Fr₂AsOF₅ [I4mm] by PET-MAD-S 1.6 (machine-learned potential) => cell volume (Z = 2) 379.8 Å³, volume per atom 21.10 Å³
L12 Pt3Sn [Pm-3m] by BEEF-vdW => unit-cell volume (Z = 1) 68.17 Å³
TiGe [R3̄m] by rev-vdW-DF2 => volume of the conventional unit cell (hexagonal axes) 223.7 Å³, number of atoms in the cell 12, volume per atom 18.64 Å³
SrCd2BrCl5 [P3m1] by r2SCAN+D3 => unit-cell volume (Z = 1) 247.7 Å³
Pd₂FeLa₆ [P2₁/c] by r²SCAN => volume of the conventional unit cell 548.5 Å³, number of formula units Z 2
PtCo₂Fe₃ [P4/mmm] by PET-OMat-S (machine-learned potential) => unit cell volume (Z = 1) 73.89 Å³
PbBa₃S₄ [I4/mmm] by r²SCAN => unit cell volume (16 atoms) 504.2 Å³
CaLuRh2 [Cmmm] by r2SCAN+D3(BJ)-ATM => volume of the unit cell (Z = 2) 151.1 Å³, volume per atom 18.88 Å³